First-principles data

Task: estimate the r2SCAN+rVV10 with HSE06 band edges result for Fm-3m CeO2(110) on I4mm BaSrTi2O6(100) [perovskite (110)].
Answer: valence offset (film less substrate) 0.114 eV and conduction offset (film less substrate) 0.286 eV

Q: What does r²SCAN give for ScZnIn2 [P4/mmm, #123]?
A: The density of states within about 0.2 eV of the Fermi level is 0.316 states/eV per atom and the mean Fermi velocity is 8.042 10⁵ m/s.